DFT results

Formula & Space group & Functional & Remark & Result \\
\hline
TaTi3Au2 & #38 & HISS & - & unit cell volume (Z = 2) 204.0 Å³; volume per atom 17.00 Å³ \\
LiAg2 & #10 & PET-OMat-S (machine-learned potential) & - & volume of the conventional unit cell (6 atoms) 100.5 Å³; volume per atom 16.74 Å³ \\
TiCr2Te2S4 & #8 & rVV10 & - & unit cell volume (Z = 2) 402.5 Å³; volume per atom 22.36 Å³ \\
SrCa3Al6O13 & #160 & SevenNet-l3i5 (machine-learned potential) & - & volume of the conventional unit cell (hexagonal axes, 69 atoms) 1073 Å³; volume per atom 15.55 Å³ \\
CuSc5O8 & #5 & hybrid DFT (HSE06) & - & unit cell volume 979.4 Å³; number of atoms in the cell 84 \\
CaMn2Sb2 & P-3m1 & WC & not the ground state; doubtful & volume of the unit cell (5 atoms) 125.6 Å³ \\
BaSrCd2 & #160 & DFT-PBEsol & - & volume of the unit cell (hexagonal axes) 478.6 Å³; number of formula units Z 3 \\
2-manganese tetraphosphide & - & optB88-vdW & - & unit cell volume (Z = 2) 148.6 Å³ \\
Fe3Ge & #225 & PET-OMat-S (machine-learned potential) & - & volume of the conventional unit cell 185.1 Å³; number of atoms in the cell 16 \\
Hf3Si4SbTe & #63 & DFT (r2SCAN) & - & cell volume (Z = 4) 677.5 Å³ \\
Ti4MoNi & #123 & EAM (force field) & - & unit cell volume (Z = 1) 96.57 Å³ \\
MnFe2Ni3 & P4/nmm & DFT-PBEsol & - & conventional cell volume (Z = 2) 128.7 Å³; volume per atom 10.73 Å³ \\